DFT results

We ran DFT (PBEsol) on Mo3NbHf in R3m, #160 and found that its unit cell volume (hexagonal axes, Z = 3) is 249.0 Å³ and its volume per atom is 16.60 Å³.

We ran PET-OMAD-S (machine-learned potential) on Ge9C in Cm and found that its cell volume V (20 atoms) is 403.0 Å³.

We ran PET-OMat-S (machine-learned potential) on TaPb2TiO6 in Pmm2, #25 and found that its unit cell volume (Z = 1) is 132.1 Å³.

We ran DFT (r2SCAN) on TaMgCN in P4/mmm, #123 and found that its unit cell volume is 42.24 Å³ and its number of atoms in the cell is 4.

When Zr2Hf2CN3 in R-3m, #166 is calculated with DFT (PBE), the volume of the unit cell (hexagonal axes) is 291.7 Å³ and the number of formula units Z is 3.

When AgPdSc2 in Fm-3m, #225 is calculated with DFT (r2SCAN), the unit cell volume is 301.4 Å³ and the number of atoms in the cell is 16.

When BeSe2 in C2/m is calculated with DFT (r2SCAN) (remark: doubtful), the volume of the conventional unit cell (Z = 2) is 114.5 Å³.

When Ga6Ni5 in P-3m1, #164 is calculated with DFT (r2SCAN), the conventional cell volume (11 atoms) is 139.7 Å³.

We ran HSE06+D3(BJ) on Zn3GaAlS6 in R3m and found that its volume of the unit cell (hexagonal axes) is 620.3 Å³ and its number of atoms in the cell is 33.

We ran r²SCAN+U on UTl2NaI8 in P2/m, #10 and found that its unit cell volume (Z = 1) is 563.5 Å³ and its volume per atom is 46.96 Å³.

We ran DFT (PBEsol) on TiGe3O8 in P2, #3 and found that its unit cell volume (12 atoms) is 113.8 Å³.

We ran DFT (r2SCAN) on SmNd4Ce3N8 in R-3m, #166 and found that its unit cell volume (hexagonal axes) is 798.2 Å³ and its number of atoms in the cell is 48.

We ran DFT (r2SCAN) on Zr3Fe3Mn2Y4Sr4O24 in P2_1/c, #14 and found that its unit cell volume is 975.2 Å³ and its number of atoms in the cell is 80.

We ran DFT (PBEsol) on Pt3Nb5Si8 in Pm, #6 and found that its unit-cell volume (Z = 1) is 239.2 Å³ and its volume per atom is 14.95 Å³.

We ran DFT (r2SCAN) on MoTa2 in Cmcm, #63 and found that its volume of the conventional unit cell is 205.3 Å³ and its number of atoms in the cell is 12.

When TaZrCa2O6 in Fm-3m, #225 is calculated with SevenNet-l3i5 (machine-learned potential), the volume of the conventional unit cell is 548.1 Å³ and the number of atoms in the cell is 40.

When Au2PtY3 in P4/mmm, #123 is calculated with DFT (r2SCAN), the volume of the unit cell is 134.4 Å³, the number of formula units Z is 1 and the volume per atom is 22.40 Å³.

When Cu2Pt in I4/mmm, #139 is calculated with optB88-vdW, the unit-cell volume is 79.36 Å³ and the number of formula units Z is 2.

When Al2AuAgSc2 in P3, #143 is calculated with hybrid DFT (HSE06), the cell volume V (18 atoms) is 333.7 Å³ and the volume per atom is 18.54 Å³.

When kesterite CdCu2GeSe4 is calculated with DFT (r2SCAN), the cell volume (16 atoms) is 371.4 Å³.

When Ta2MoCN2 in Amm2 is calculated with DFT (r2SCAN), the unit cell volume is 127.8 Å³ and the number of atoms in the cell is 12.

We ran DFT (PBEsol) on TaNbMoP3 in P-6 and found that its unit cell volume (6 atoms) is 90.32 Å³ and its volume per atom is 15.05 Å³.

When AlAgY in P-62m, #189 is calculated with DFT (r2SCAN), the cell volume V (9 atoms) is 191.2 Å³.

When Ir2AsO5 in P21/c is calculated with r²SCAN+rVV10, the unit cell volume (Z = 8) is 748.2 Å³.